{"formula": "CuAu₅", "sg": "C2/m", "xc": "EAM (force field)", "unit-cell volume (12 atoms) [Å³]": 194.1}
{"formula": "MgZn₂CdO₄", "sg": "Pm", "xc": "DFT-PBEsol", "unit-cell volume (8 atoms) [Å³]": 103.1, "volume per atom [Å³]": 12.89}
{"formula": "In2NAs", "sg": "P3m1", "xc": "DFT-PBE", "unit-cell volume (Z = 1) [Å³]": 91.01}
{"formula": "PdSnTe", "sg": "Pbca", "xc": "DFT (r2SCAN)", "unit-cell volume [Å³]": 575.5, "number of atoms in the cell": 24}
{"formula": "Ga₂₄Ge₅O₄₆(CO₂)", "sg": "P2/m", "xc": "r²SCANh", "unit-cell volume [Å³]": 839.3, "number of formula units Z": 1}
{"formula": "CuGaO₂", "sg": "C2/m", "xc": "PET-OMAD-S (machine-learned potential)", "unit-cell volume [Å³]": 87.27, "number of atoms in the cell": 8}
{"formula": "MgWS₄", "sg": "P2/c", "xc": "DFT-PBEsol", "unit-cell volume [Å³]": 239.7, "number of atoms in the cell": 12}
{"formula": "SnBi₂Te₄", "sg": "I4̄m2", "xc": "AM05", "unit-cell volume [Å³]": 482.6, "number of formula units Z": 2}
{"formula": "LiInTe₂", "sg": "P4̄m2", "xc": "PET-OMat-S (machine-learned potential)", "unit-cell volume (Z = 1) [Å³]": 135.6, "volume per atom [Å³]": 33.89}
{"formula": "K₄ZnP₂", "sg": "C222₁", "xc": "PET-OMAD-S+D3(BJ) (machine-learned potential)", "unit-cell volume [Å³]": 796.4, "number of formula units Z": 4, "volume per atom [Å³]": 28.44}
{"formula": "Rb₃Au₂I", "sg": "Immm", "xc": "rev-vdW-DF2", "unit-cell volume [Å³]": 544.9, "number of formula units Z": 2}
{"formula": "stannite Ag₂ZnGeS₄", "xc": "DFT (r2SCAN)", "unit-cell volume [Å³]": 342.9, "number of formula units Z": 2}
{"formula": "perovskite SmScO₃", "xc": "DFT (r2SCAN)", "unit-cell volume (20 atoms) [Å³]": 253.6}
{"formula": "Cs₂HgPdBr₆", "sg": "I4/mmm", "xc": "HSEsol", "unit-cell volume [Å³]": 678.8, "number of atoms in the cell": 20}
{"formula": "PI₃", "sg": "P1̄", "xc": "rVV10", "unit-cell volume [Å³]": 335.0, "number of formula units Z": 2}
{"formula": "TlSbSe₂", "sg": "C2/c", "xc": "r²SCAN+rVV10", "unit-cell volume (16 atoms) [Å³]": 475.2, "volume per atom [Å³]": 29.70}
{"formula": "Sc₅PdGa₄", "sg": "P4/mmm", "xc": "HSE12+SOC", "unit-cell volume (10 atoms) [Å³]": 185.9, "volume per atom [Å³]": 18.59}
{"formula": "SrZnNiO₃", "sg": "Pmc2₁", "xc": "r²SCAN+U", "unit-cell volume [Å³]": 873.4, "number of formula units Z": 12, "volume per atom [Å³]": 12.13}
{"formula": "Mg3Tl", "sg": "I4/mmm", "xc": "DFT (r2SCAN)", "unit-cell volume [Å³]": 181.9, "number of atoms in the cell": 8, "volume per atom [Å³]": 22.74}
{"formula": "Mg₂AgGaSeS₃", "sg": "Cm", "xc": "SevenNet-0 (machine-learned potential)", "unit-cell volume [Å³]": 377.3, "number of formula units Z": 2}
{"formula": "MgGaN", "sg": "P4/nmm", "xc": "DFT (r2SCAN)", "unit-cell volume (Z = 2) [Å³]": 75.05}
{"formula": "Ga2S2Se", "sg": "I41md", "xc": "DFT (r2SCAN)", "unit-cell volume [Å³]": 499.3, "number of formula units Z": 4}
{"formula": "CsCP", "sg": "R3m", "xc": "DFT (r2SCAN)", "unit-cell volume (hexagonal axes, Z = 3) [Å³]": 374.4}
{"formula": "ScCo₂Ag", "sg": "P4/mmm", "xc": "DFT-PBEsol", "unit-cell volume (Z = 1) [Å³]": 55.06, "volume per atom [Å³]": 13.76}